DFT results

When Sr$_{2}$BiNbO$_{6}$ (P4mm) is calculated with r2SCAN meta-GGA, the electron mass (in the ab plane) is 2.1 m_e and the electron mass (along c) is 6.0 m_e.
We ran r2SCAN meta-GGA on pyrochlore Lu$_{2}$Ti$_{2}$O$_{7}$ and found that its electrons per atom (filled shells, O 2p) is 4.9 and its band centre from the valence band top (filled shells, O 2p) is -2.45 eV.
When Ca6MgAu2 (Immm) is calculated with r2SCAN meta-GGA, the resistivity times mean free path along worst axis is 31.2 ×10⁻¹⁶ Ω m².
We ran PET-MAD-S 1.6 (machine-learned potential) on Ba2LaNbO6 (C2/m) (+2% uniaxial strain along [100]) (remark: without LO-TO splitting) and found that its highest zone-center phonon is 741 cm⁻¹.
When a vacant palladium site in La$_{2}$Pd$_{2}$O$_{5}$ (P4$_{2}$/m) (growth conditions giving the lowest defect formation energy) is calculated with r2SCAN with HSE06 band edges (remark: further charges may be stable), the formation energy with Fermi level in mid gap is 1.25 eV.
We ran r2SCAN meta-GGA on V$_{2}$RhPd$_{2}$ (I4/mmm) (remark: metallic, and in good metals electrons carry most of the heat) and found that its bulk over shear modulus is 2.24, its longitudinal sound speed is 5.59 km/s, its transverse sound speed is 2.96 km/s, its mean sound speed is 3.31 km/s, its Debye temperature is 409 K and its minimum lattice thermal conductivity is 1.1 W/(m K).
We ran r2SCAN meta-GGA on Cu$_{6}$Zn$_{5}$Ga (Cmmm) and found that its permittivity at 633 nm (ε1) is -8.7 and its permittivity at 633 nm (ε2) is 4.4.
When B20 FeSi is calculated with DFT (PBE), the formation energy is -0.51 eV per atom. When FeSi (P213) is measured, the formation enthalpy is -19 kcal/mol (298 K).
When a-Ta$_{22}$Si$_{5.3}$Ge$_{2.4}$O$_{70.3}$ is calculated with r2SCAN+rVV10 (remark: a learned potential made the glass), the density is 6.25 g/cm³.
We ran DFT (PBEsol) on Mn3FeB2C2 (Pm) and found that its density of states within about 0.4 eV of the Fermi level is 0.677 states/eV per atom, its spin polarisation near the Fermi level is -21.19 %, its shear modulus (Hill average) is 145.6 GPa, its Young's modulus (Hill average) is 380.7 GPa, its highest zone-centre vibration of the computed cell is 765.4 cm⁻¹ and its largest spin moment on one atom is 1.522 μB.
When CsCl-type GdAu is calculated with r2SCAN meta-GGA, the bulk modulus is 89 GPa.
When SnF$_{4}$ (I4/mmm) is calculated with r2SCAN+rVV10, the percent change of axes for 1 percent of volume (a) is 0.13 and the percent change of axes for 1 percent of volume (c) is 0.73.
When MgZr$_{5}$ (P4/mmm) is calculated with r2SCAN meta-GGA (remark: metallic, and in good metals electrons carry most of the heat), the bulk over shear modulus is 2.07, the longitudinal sound speed is 4.61 km/s, the transverse sound speed is 2.50 km/s, the mean sound speed is 2.79 km/s, the Debye temperature is 291 K and the minimum lattice thermal conductivity is 0.66 W/(m K).
When Bi$_{2}$Se$_{3}$ monolayer/Al (100) is calculated with r2SCAN+rVV10 with HSE06 band edges (remark: this method failed a lab check: a barrier's change between two contacts, against spectra), the hole barrier is 1.738 eV.
When p-type carriers in BaSrMgP$_{2}$ (Cmc2$_{1}$) is calculated with r2SCAN+SOC, the highest power factor over relaxation time (300 K) is 5.5 ×10¹⁰ W/(m K² s), the highest power factor over relaxation time (600 K) is 16 ×10¹⁰ W/(m K² s) and the highest power factor over relaxation time (900 K) is 26 ×10¹⁰ W/(m K² s).
When CrO$_{2}$ (100) (P4$_{2}$/mnm) on an InTe (100) (Fm$\bar{3}$m) substrate is calculated with r2SCAN+rVV10, the work of separation is 1.31 J/m², the shortest distance across is 2.09 Å and the contact potential is 2.06 eV.
We ran r2SCAN meta-GGA on Ti$_{2}$InSnC (R3m) and found that its density is 6.64 g/cm³, its cohesive energy is 5.13 eV/atom and its states at Fermi level is 0.398 per eV per atom.
When AgScCr$_{2}$O$_{8}$ (I$\bar{4}$m2) (for T = 300 K) is calculated with r2SCAN meta-GGA, the lattice thermal conductivity within one 100 nm grain (a) is 1.6 W/(m K), the lattice thermal conductivity within one 100 nm grain (b) is 1.6 W/(m K) and the lattice thermal conductivity within one 100 nm grain (c) is 1.5 W/(m K).
When In$_{5}$AlP$_{4}$Sb$_{2}$ (P3m1) (+1.5% strain along [1$\bar{1}$00], no Poisson relaxation) is calculated with r2SCAN meta-GGA, the lowest optical phonon at the zone centre (negative if imaginary) is 27.14 cm⁻¹.
We ran r2SCAN meta-GGA on Ni$_{15}$In$_{4}$Si (P4/mmm) and found that its mean Bader charge (Ni) is -0.18 e, its mean Bader charge (In) is 0.55 e and its mean Bader charge (Si) is 0.45 e.
We ran r2SCAN meta-GGA on Ca$_{2}$Pt$_{4}$CuSb$_{3}$ (P$\bar{4}$m2) and found that its interband ε2 (3 eV) is 10 and its interband ε2 (5 eV) is 6.4.
When NiBiTe (Pmn2$_{1}$) is calculated with HSE06 hybrid DFT, the computed band gap is 0.00 eV.
We ran r2SCAN meta-GGA on Cr$_{2}$GeVS$_{6}$ (R3) and found that its elastic constant (C15) is -7.1 GPa.
We ran r2SCAN meta-GGA on Fe$_{3}$Au$_{2}$ (I4/mmm) and found that its states at the Fermi level is 0.44 per eV per atom.
We ran DFT (PBEsol) on B19 MoIr (Pmma) and found that its lowest optical phonon at the zone centre (negative if imaginary) is 111.1 cm⁻¹.
We ran r2SCAN+SOC on p-type carriers in BiInTe$_{3}$ (P2$_{1}$/m) (remark: The undoped crystal's own electrons and holes change the coefficient by 10 μV/K or more up to 10¹⁹ per cm³ at 300 K, up to 10²⁰ at 600 K and up to 10²⁰ at 900 K, and the second set's often at heavier doping and lower temperature too. Those values, of which some even have their sign reversed, hang on the gap, and on giving electrons and holes the same relaxation time. r2SCAN usually makes a gap too narrow. HSE06 gives these bands a gap of 0.24 eV) and found that its highest power factor over relaxation time (with a coefficient of at least 100 microvolt per K, 600 K) is 15 ×10¹⁰ W/(m K² s).
When the (001) facet of HfZr$_{5}$N$_{5}$ (C2/m) (a half-occupied layer of Zr termination above ZrN) is calculated with r2SCAN meta-GGA, the tensile surface stress averaged over directions is 1.5 N/m.
We ran r2SCAN meta-GGA on Ba$_{2}$AuSb (P4/mmm) and found that its resistivity times mean free path, ρλ (in the basal plane) is 87.74 10⁻¹⁶ Ω m² and its resistivity times mean free path, ρλ (along c) is 20.52 10⁻¹⁶ Ω m².
When MnIn(BF4)2 (P-3m1) is calculated with r2SCAN+U (remark: has imaginary modes), the most imaginary phonon frequency is -94 cm-1.
We ran r2SCAN meta-GGA on BiB$_{2}$O$_{4}$F (P3$_{2}$) (remark: without LO-TO splitting) and found that its highest zone-center phonon is 1144 cm⁻¹.
When interstitial Li in MgSe2O5 (Pbcn) is calculated with HSE06 hybrid DFT (remark: further charges may be stable), the transition level above valence band (+1/0) is 2.98 eV and the transition level below conduction band (+1/0) is 1.42 eV.
We ran dielectric-dependent PBE0 on Si$_{0.6}$La$_{0.4}$O$_{1.8}$ on Ge (remark: a learned potential made the glass; this method failed its lab check) and found that its computed insulator gap is 7.354 eV.